Simulation summary

| crystal | space group | theory | theoretical maximum energy product [kJ/m³] | net spin magnetization [T] |
|---|---|---|---|---|
| ScZrMnCo₃ | #160 | r2SCAN + SOC | 99 | 0.71 |